* cubic MgTaZn6 (Fm-3m): r²SCAN conventional cell volume (Z = 4) 483.8 Å³
* monoclinic YGe2 (C2/m): GGA-PBEsol conventional cell volume (12 atoms) 252.8 Å³, volume per atom 21.07 Å³
* orthorhombic ordered Ge0.4Si0.6 (Imm2): r²SCAN conventional cell volume (20 atoms) 421.3 Å³, volume per atom 21.06 Å³
* orthorhombic strontium orthosilicate (Pnma): r²SCAN conventional cell volume (Z = 4) 448.8 Å³